Computed values

ScInGa2N4 (space group I-4) was studied in mBEEF, where its theoretical smallest direct gap equals 2.344 eV.
SnZrS3Se (space group Cm) was studied in r2SCAN+D3(BJ)-ATM, where its theoretical smallest direct gap equals 0.902 eV.
The (010) face of CdPbAsP (space group Cc) (12.9 Å film) was studied in WC, where its theoretical smallest direct gap equals 0.274 eV.
Sr2Se3 (space group P-1) was studied in DFT-HSE06, where its theoretical smallest direct gap equals 1.944 eV.
Within DFT-HSE06, ScAlTa2O8 (space group P2/m) is found to have a theoretical smallest direct gap of 3.870 eV.
Within HISS, Sn3HfSSe7 (space group Cm) is found to have a theoretical smallest direct gap of 1.185 eV.
Within LAK, orthorhombic Cd2SnO4 (+1.2% shear strain between [001] and [010]) is found to have a theoretical smallest direct gap of 1.429 eV.
Within RS-DDH, Na2LiTlI4 (space group Cmmm) is found to have a theoretical smallest direct gap of 4.768 eV.
Within DFT-HSE06, MgSe (space group R3m) (+1% uniaxial strain along [1-100]) is found to have a theoretical smallest direct gap of 3.596 eV. In the lab, unstrained MgSe (zinc blende, F-43m) shows a band gap of 4.05 eV (300 K).
ordered Sc0.2Ga0.4Al0.4N (space group R3m) (-0.5% biaxial strain in the (0001) plane) was studied in DFT-HSE06, where its theoretical smallest direct gap equals 3.833 eV, its energy difference ΔE with respect to the unstrained lattice equals 0.779 meV per atom and its mean in-plane normal stress in the tension-positive convention equals -2.176 GPa.
ordered Na0.5Li0.5MgI3 (space group Cm) was studied in DFT-HSE06, where its theoretical smallest direct gap equals 4.348 eV.
Within DSH, Ba2HgO2Br2 (space group C2/m) (+2.4% uniaxial strain along [001]) is found to have a theoretical smallest direct gap of 6.461 eV.
C6H2Br2N2O (space group P2_12_12_1) was studied in HSE06+D3(BJ), where its theoretical smallest direct gap equals 2.861 eV.
CdAl4As4S (space group R3m) (-0.5% biaxial strain in the (10-10) plane) was studied in DFT-r2SCAN, where its theoretical smallest direct gap equals 2.077 eV.
CuAg3Zn2Si2S8 (space group P1) (+2% uniaxial strain along [010]) was studied in GLLB-SC, where its theoretical smallest direct gap equals 2.705 eV.
ordered Rb0.5Li0.5Br (space group Immm) (+1.5% uniaxial strain along [100], other dimensions held) was studied in DD-r2SCANH, where its theoretical smallest direct gap equals 7.263 eV.